First-principles data

crystal  symmetry  method  remark  result
GdCr4C4  I4/m  SevenNet-0 (machine-learned potential)  -  conventional cell volume 194.4 Å³; number of formula units Z 2
tetragonal Nb-Ir-Pt compound Nb2IrPt5  #139  PET-OMat-S (machine-learned potential)  -  unit cell volume 253.8 Å³; number of atoms in the cell 16
Ba4Pt  Pm-3m  MACE-MPA-0 (machine-learned potential)  -  unit-cell volume 265.2 Å³; number of atoms in the cell 5; volume per atom 53.04 Å³
B1 CdO  -  HISS  -  volume of the conventional unit cell (Z = 4) 102.5 Å³
orthorhombic GeSc2Se2Te2  #44  MACE-MPA-0 (machine-learned potential)  -  volume of the unit cell (14 atoms) 380.7 Å³
L12 ZrRh3  -  optB86b-vdW  -  cell volume V (Z = 1) 60.68 Å³
orthorhombic YSc2IO8  #65  r2SCAN  -  conventional cell volume (Z = 2) 301.4 Å³
rhombohedral CdAlAsSe  #160  HSE06+D3  -  cell volume V (hexagonal axes, 12 atoms) 293.6 Å³; volume per atom 24.47 Å³
tetragonal Ir-Cu-Al compound IrCuAl4  #97  PBE  -  unit cell volume (Z = 2) 184.8 Å³
K2Be2TeS4  Cccm  r2SCAN+rVV10  -  cell volume V 832.7 Å³; number of atoms in the cell 36
tetragonal Cs3MgI5 (cesium magnesium iodide)  #140  r2SCAN+rVV10  -  unit cell volume (Z = 4) 1677 Å³
rhombohedral InGa3Al4As8 (indium gallium aluminum arsenide)  #160  HSE06  -  unit cell volume (hexagonal axes) 1129 Å³; number of atoms in the cell 48; volume per atom 23.53 Å³
orthorhombic Al5P3As2  #44  PBEsol+D3  -  cell volume V 423.0 Å³; number of formula units Z 2
V3RuCo2Si3  Imm2  MACE-MPA-0 (machine-learned potential)  -  conventional cell volume (Z = 2) 259.1 Å³; volume per atom 14.40 Å³
fcc Fe  -  CHGNet 0.3.0 (machine-learned potential)  not the ground state  unit-cell volume (4 atoms) 42.71 Å³; volume per atom 10.68 Å³
monoclinic Pb4SnGeBr12  #12  rVV10  -  cell volume 1236 Å³; number of atoms in the cell 36
Hf2TeBr2  P63/mmc  r2SCAN  -  volume of the unit cell 250.5 Å³; number of formula units Z 2
CrZnSn2O6  R3  HSE06  -  unit-cell volume (hexagonal axes) 346.6 Å³; number of formula units Z 3
FeZn2V2O8  Cmce  PBE+U  -  volume of the conventional unit cell 615.2 Å³; number of atoms in the cell 52
hexagonal LiAlAsCl7  #186  r2SCAN+D4  -  volume of the conventional unit cell (20 atoms) 537.6 Å³
Cd2OSe  I-42d  PBEsol  -  volume of the conventional unit cell (16 atoms) 341.8 Å³; volume per atom 21.36 Å³
GeSe  I4/m  r2SCAN+rVV10  -  volume of the unit cell 447.2 Å³; number of atoms in the cell 16; volume per atom 27.95 Å³
tetragonal Ti-Ta-Mn compound TiTa2Mn  #123  MS1  -  unit cell volume (4 atoms) 62.39 Å³; volume per atom 15.60 Å³
Ca2CoTaO6  P21/m  r2SCAN+U  -  unit cell volume 232.4 Å³; number of formula units Z 2
hexagonal MoNi2As3 (molybdenum nickel arsenide)  #187  r2SCAN  -  conventional cell volume (Z = 1) 89.04 Å³
ThCr2Si2-type BaPd2As2  #139  r2SCAN  -  unit-cell volume (10 atoms) 212.8 Å³
tetragonal Zn4SeSTe2  #82  r2SCAN  -  unit cell volume (16 atoms) 393.9 Å³; volume per atom 24.62 Å³
rhombohedral LiBiO3 (lithium bismuth oxide)  #167  AM05  -  unit cell volume (hexagonal axes, Z = 6) 377.5 Å³; volume per atom 12.58 Å³
monoclinic SrCaAl4O8 (strontium calcium aluminum oxide)  #6  PBE0  -  cell volume 149.9 Å³; number of formula units Z 1
SnGeCSiO8  Imm2  PBEsol  -  unit cell volume 281.7 Å³; number of formula units Z 2
Cu3Ag  I4/mmm  PBEsol  -  volume of the unit cell (8 atoms) 101.7 Å³
tetragonal Ti-W compound TiW2  #139  PET-OMat-S (machine-learned potential)  -  volume of the conventional unit cell 96.93 Å³; number of formula units Z 2